First-principles data

crystal & symmetry & theory & specific heat at constant volume at 298 K [J/g·K] \\
\hline
X2-Er2SiO5 & C2/c & r2SCAN & 0.325 \\
Sr2ZnBiAs & Cmc21 & r2SCAN+rVV10 & 0.231 \\